Crystal  Space group  Functional  Result
Pd₂PtAg  No. 160  r²SCAN  Pd spin moment magnitude (with SOC) 0.15 μ_B; Pt spin moment magnitude (with SOC) 0.16 μ_B; total spin magnetic moment with spin-orbit coupling 0.45 μB per formula unit
SiCl₃  No. 148  LDA  computed minimum direct energy gap 4.872 eV